Compound; Space group; Functional; Remark; Result
FeNi₆O₇; R3̄, #148; r²SCAN+U; -; total spin moment per formula unit 0.00 μB
NaCaTa2O6; Pmn21; r2SCAN meta-GGA; -; total magnetic moment 0.00 μB/formula unit
NbVAs2Te2; C2/c; DFT-LDA; another spin order may be lower; magnetic moment 1.17 μB per formula unit
Ru₂Ti; I4/mmm, #139; r2SCAN meta-GGA; -; magnetic moment 0.00 μB per formula unit
CoCs₂Se₂; Ibam, #72; r²SCAN+rVV10; -; net moment per formula unit 0.00 μB
Cs₂MnSe₂; Ibam, #72; r2SCAN meta-GGA; -; total spin moment 0.00 μB/formula unit
Fe₂O₆Y; P3̄1m, #162; WC; other calculations of this phase find no net moment; net magnetic moment 5.00 μB/formula unit
AgCo₂Zn; C2/m, #12; WC; another spin order may be lower; magnetic moment 2.81 μB per formula unit
TiZnSn; P63/mmc; LDA (VWN); another spin order may be lower; total spin moment 0.64 μB/formula unit
nickel(II) oxide; R3̄m, #166; RS-DDH; -; magnetic moment per formula unit 0.00 μB
Tl6TeO12; R-3; r2SCAN meta-GGA; -; net moment per formula unit 0.00 μB
Cu₂InNi; P3m1, #156; r2SCAN meta-GGA; -; total magnetization per formula unit 0.00 μB
Ba7Ca16GeBr48; P31m; r²SCAN0; -; net magnetic moment 0.00 μB per formula unit
BaBr₃Cs; R3c, #161; r²SCAN+rVV10; -; magnetic moment 0.00 μB per formula unit
Fe₄NiPt₃; P4/mmm, #123; DFT (PBEsol); another spin order may be lower; total spin moment 12.80 μB/formula unit
Ba₂MnO₆Ta; Pnma, #62; r²SCAN+U; -; total spin moment per formula unit 0.00 μB
Cr4Al5; I4/mmm; DFT (PBEsol); another spin order may be lower; total magnetic moment 2.78 μB per formula unit
Ga₂P₄Sr₃; Pnnm, #58; r²SCAN+rVV10; -; total magnetization per formula unit 0.00 μB
Sr2SiB2O7; P-421m; HSE06 hybrid DFT; -; magnetic moment 0.00 μB/formula unit
Ba2SrRuSe6; R-3; HSE06 hybrid DFT; another spin order may be lower; total magnetic moment 3.97 μB per formula unit
La₂O₁₀Tl₂V₃; I4/mmm, #139; r2SCAN meta-GGA; another spin order may be lower; total spin moment per formula unit 3.01 μB
RbCdBr3; Pnma; r²SCAN+rVV10; -; magnetic moment per formula unit 0.00 μB
I₃InPb; Cmcm, #63; BEEF-vdW; -; net moment 0.00 μB/formula unit
Fe₃Hf₄Mn; P4/mmm, #123; r2SCAN meta-GGA; -; net magnetic moment 4.57 μB per formula unit